compound  symmetry  theory  remark  result
Y4SnS2  Cmcm  r2SCAN  -  net moment per formula unit 0.00 μB
NaLiMn2Te4  Pm  PBEsol  another spin order may be lower  M<sub>tot</sub> per f.u. 8.07 Bohr magnetons
LiZrCoPb  P4<sub>2</sub>22, #93  PBEsol  -  net magnetic moment 0.49 μB per formula unit
Ga4GeAs3  P-43m  r2SCAN  -  total magnetic moment 0.00 μB per formula unit
Lu<sub>3</sub>Zn<sub>2</sub>P<sub>3</sub>S<sub>2</sub>  R-3m, #166  r2SCAN+rVV10  -  total moment μ<sub>tot</sub> 0.00 μB per formula unit
Pd5Ga3  Pbam  r2SCAN  -  total moment μ<sub>tot</sub> 0.00 μB per formula unit
Ac<sub>4</sub>Ni<sub>3</sub>FeO<sub>12</sub>  P-1, #2  r2SCAN+U  -  magnetic moment 8.0 μB/formula unit
Cs4Cu2HgO4  C2/m  r2SCAN+U  -  magnetic moment per formula unit 0.00 μB